nickel rhodium fluoride NiRhF₆ [P312] / r2SCAN+U / spontaneous magnetization 0.38 T
RbTlNpF6 [P-31c] / r2SCAN+U / V_zz(F) 3.22 ×10²¹ V/m² / (V_xx − V_yy)/V_zz at the F site 0.29
hafnium vanadium platinum sulfide HfVPtS₆ [Cm] / DFT-HSE06 / computed bandgap energy 0.9 eV
Cs₄IO₅ [I4] / r2SCAN+rVV10 / m_h* (ab plane) 8.0 m0 / hole mass parallel to the c-axis 18 m0
Li3ScIn2O6 [C2/m] / DFT-r2SCAN / nearest-neighbour Sc–O distance 2.13 Å / nearest-neighbour In–O distance 2.18 Å / nearest-neighbour Li–O distance 2.20 Å
Sc3MgRu4 [R-3m] / DFT-r2SCAN / ε_2 at 0.5 eV excluding the intraband (Drude) term 160 / ε_2 at 0.75 eV excluding the intraband (Drude) term 70 / ε_2 at 1 eV excluding the intraband (Drude) term 31 / ε_2 at 1.25 eV excluding the intraband (Drude) term 16 / ε_2 at 1.5 eV excluding the intraband (Drude) term 9.2 / ε_2 at 2 eV excluding the intraband (Drude) term 5.3
gallium tantalum oxide GaTaO₄ [C2/m], at 600 kelvin / DFT-r2SCAN / intragrain lattice thermal conductivity along a for a grain size of 100 nm 2.2 W m-1 K-1 / b-axis lattice thermal conductivity of a single 100 nm grain 3.4 W m-1 K-1 / κ_L along c in a single 100 nm grain 2.7 W m-1 K-1
CeBr3F [Pmma] / r2SCAN+rVV10 / hull distance 28 meV per atom / cohesive energy (E_coh) 4.26 eV atom⁻¹ / mass per unit volume 4.96 g cm⁻³
CsCeScS5 [Cmcm] / r2SCAN+rVV10 / ΔH_f -1.8 eV atom⁻¹
LaRuZn4 [Pmma] / DFT-r2SCAN / La 5d electron count per atom (filled states) 2.8 / La 5d-band center vs. E_F (occupied states) -2.29 eV / La 4f electron count per atom (filled states) 0.3 / La 4f-band center vs. E_F (occupied states) -1.61 eV / Ru 4d electron count per atom (filled states) 7.9 / Ru 4d-band center vs. E_F (occupied states) -2.21 eV
Ba2AuGa2 [C2/c] / DFT-r2SCAN / ρλ figure of merit along the worst transport axis 44.2 ×10⁻¹⁶ Ω m²
TiMo₄Al intermetallic [C2/m], +1.5% uniaxial deformation along [001] / EAM (force field) / volume per atom 16 Å³ per atom
Hf₅Zn intermetallic [P-62m] / PET-OMAD-S (machine-learned potential) / ΔH_f 0.0 eV atom⁻¹
barium chromium niobium oxide Ba₂CrNbO₆ [Fm-3m], -1.6% uniaxial deformation along [111] / DFT-PBEsol (remark: not the ground state; doubtful) / m_h* (harmonic average over directions) 2.757 m0
α-quartz SiO₂, complex formed by a silicon vacancy and zirconium replacing silicon / PBE0 (remark: Zr_Si–v_Si can rearrange into a lower defect) / binding energy ((Zr_Si-V_Si)⁰ formed from Zr_Si⁰ + V_Si⁰, > 0 is attractive) 2.51 eV / binding energy ((Zr_Si-V_Si)¹⁻ formed from Zr_Si⁰ + V_Si¹⁻, > 0 is attractive) 4.29 eV
MgY2Sc, (110) film, about 7 Å thick, with Ag for the outermost Mg / DFT-PBEsol / avg. NN distance r_NN 3.088 Å / geometric thickness (center to center of the outermost atoms) 4.879 Å / first-neighbor distance from a substitutional site to the film's host atoms 2.985 Å